Crystal & Space group & System & Functional & Result \\
\hline
Sn$_{2}$Hf & Cmcm & - & r2SCAN meta-GGA & E$_{hull}$ 57 meV per atom; E$_{coh}$ per atom 4.50 eV/atom; DOS at the Fermi level 0.30 per eV per atom; bare linear specific-heat coefficient γ$_{b}$ 2.13 mJ/(mol K²); density 10.13 g/cm3; formation energy per atom including spin-orbit coupling -0.207 eV/atom \\
Pd$_{4}$InCa$_{3}$ & Im$\bar{3}$m & - & GGA-PBEsol & average linear CTE at 300 K 19.73 ppm/K; mode-averaged Grüneisen parameter at T = 300 K 2.246; constant-pressure heat capacity (Cp) at 300 K 202.40 J/(mol K); third-law entropy at 298.15 K 333.76 J/(mol K) \\
PuWN3 & Ama2 & - & r2SCAN meta-GGA & E$_{hull}$ 0.0 meV per atom; E$_{coh}$ per atom 6.19 eV/atom; DOS at the Fermi level 0.09 per eV per atom; bare linear specific-heat coefficient γ$_{b}$ 1.00 mJ/(mol K²); density 10.25 g/cm3; formation energy per atom including spin-orbit coupling -1.054 eV/atom \\
AuPd$_{5}$Mg$_{6}$ & Cmmm & - & r2SCAN meta-GGA & E$_{hull}$ 2 meV per atom; E$_{coh}$ per atom 3.55 eV/atom; DOS at the Fermi level 0.36 per eV per atom; bare linear specific-heat coefficient γ$_{b}$ 10.1 mJ/(mol K²); density 7.57 g/cm3; formation energy per atom including spin-orbit coupling -0.698 eV/atom \\
NiS$_{2}$ & P6$_{3}$mc & uniaxial strain ε = -2.4% along [11$\bar{2}$0] & PBEsol+DMFT & γ 2.817 mJ/(mol K²) \\
TaNiSi & P21/m & - & r2SCAN meta-GGA & E$_{hull}$ 48 meV per atom; E$_{coh}$ per atom 6.43 eV/atom; DOS at the Fermi level 0.56 per eV per atom; bare linear specific-heat coefficient γ$_{b}$ 3.93 mJ/(mol K²); density 11.15 g/cm3; formation energy per atom including spin-orbit coupling -0.666 eV/atom \\
V$_{3}$CrSe$_{6}$ & P$\bar{1}$ & - & r2SCAN meta-GGA & C$_{v}$(50 K) 72 J/(mol K); C$_{v}$(100 K) 160 J/(mol K); C$_{v}$(200 K) 220 J/(mol K); C$_{v}$(298 K) 235 J/(mol K); C$_{v}$(600 K) 246 J/(mol K); C$_{v}$(1000 K) 248 J/(mol K) \\
Sn$_{4}$Cu$_{3}$RhSr$_{2}$ & P$\bar{4}$m2 & - & r2SCAN meta-GGA & E$_{hull}$ 47 meV per atom; E$_{coh}$ per atom 3.79 eV/atom; DOS at the Fermi level 0.45 per eV per atom; bare linear specific-heat coefficient γ$_{b}$ 10.7 mJ/(mol K²); density 7.06 g/cm3; formation energy per atom including spin-orbit coupling -0.415 eV/atom \\
Hf7TiO16 & P-1 & - & r2SCAN meta-GGA & entropy of lattice vibrations at 50 K 24 J/(mol K); entropy of lattice vibrations at 100 K 103 J/(mol K); entropy of lattice vibrations at 200 K 283 J/(mol K); entropy of lattice vibrations at 298 K 442 J/(mol K); entropy of lattice vibrations at 600 K 797 J/(mol K); entropy of lattice vibrations at 1000 K 1090 J/(mol K) \\
Co$_{3}$Si & Fm$\bar{3}$m & keeping the Ru$_{3}$Si lattice & PBEsol+DMFT & γ 16.188 mJ/(mol K²) \\
AlB3P3As & Pm & - & r2SCAN meta-GGA & minimum optical phonon frequency ω$_{min}$ at the Γ point (imaginary modes negative) 107.8 cm⁻¹; average linear CTE at 300 K 3.892 ppm/K; mode-averaged Grüneisen parameter at T = 300 K 0.752; constant-pressure heat capacity (Cp) at 300 K 139.44 J/(mol K); third-law entropy at 298.15 K 113.28 J/(mol K) \\
BaCaVO(PO4)2 & P21/c & - & r2SCAN+U & entropy of lattice vibrations at 50 K 21 J/(mol K); entropy of lattice vibrations at 100 K 71 J/(mol K); entropy of lattice vibrations at 200 K 174 J/(mol K); entropy of lattice vibrations at 298 K 259 J/(mol K); entropy of lattice vibrations at 600 K 452 J/(mol K); entropy of lattice vibrations at 1000 K 616 J/(mol K) \\